Simulation summary

We ran r²SCAN+rVV10 on TiCu2Al2 [I4/mmm] and found that its unit cell volume is 139.4 Å³, its number of formula units Z is 2 and its volume per atom is 13.94 Å³. We ran DFT-r2SCAN on Na3LaO3 [Pm-3m] and found that its unit cell volume is 114.9 Å³ and its number of formula units Z is 1. We ran DFT-r2SCAN on PtPd₂Tl [P4/mmm] and found that its unit cell volume is 66.79 Å³, its number of formula units Z is 1 and its volume per atom is 16.70 Å³. When RbSnTe₂ [I4/mcm] is calculated with vdW-DF-cx, the unit cell volume is 576.2 Å³, the number of atoms in the cell is 16 and the volume per atom is 36.01 Å³. We ran MACE-MPA-0 (machine-learned potential) on SrTeO₄ [P2/c] and found that its unit cell volume is 181.6 Å³ and its number of atoms in the cell is 12. When Ag₂CuAl [P3m1] is calculated with PET-MAD-S 1.6 (machine-learned potential), the unit cell volume is 61.64 Å³ and the number of atoms in the cell is 4. We ran DFT-r2SCAN on LiYTiO₄ [Pnma] and found that its unit cell volume (Z = 4) is 366.5 Å³ and its volume per atom is 13.09 Å³. When CaAu₆Al₄ [P-6m2] is calculated with DFT-r2SCAN, the unit cell volume (Z = 1) is 199.2 Å³. We ran DFT-r2SCAN on HfPd₄Au₄ [I4/mmm] and found that its unit cell volume is 296.6 Å³ and its number of atoms in the cell is 18. When Au4Ge3Si3 [P-6m2] is calculated with SevenNet-l3i5 (machine-learned potential), the unit cell volume is 197.3 Å³ and the number of atoms in the cell is 10. We ran DFT-r2SCAN on Sc2HfNbSi2 [P-4m2] and found that its unit cell volume is 116.2 Å³ and its number of atoms in the cell is 6. When Rh₂CoAl₃ [P4/mmm] is calculated with DFT (LDA), the unit cell volume is 73.60 Å³, the number of formula units Z is 1 and the volume per atom is 12.27 Å³. We ran DFT-PBEsol on In₅Sb₂As₃ [C2] and found that its unit cell volume is 614.3 Å³ and its number of formula units Z is 2. We ran DFT-r2SCAN on NaMgVO₄ [Pc] and found that its unit cell volume is 215.9 Å³ and its number of formula units Z is 2. We ran DFT-r2SCAN on La2TiPd3Sb4 [P-4m2] and found that its unit cell volume (Z = 1) is 234.0 Å³. When V₃PdAu [Fmm2] is calculated with DFT-HSE06, the unit cell volume is 284.2 Å³ and the number of formula units Z is 4.